We ran SevenNet-0 (machine-learned potential) on Ti$_{2}$CAs in R$\bar{3}$m, No. 166 (remark: doubtful: it relaxed to a cell whose proportions differ from the given one's by over 8%) and found that its formation energy per atom is -1.0 eV atom⁻¹.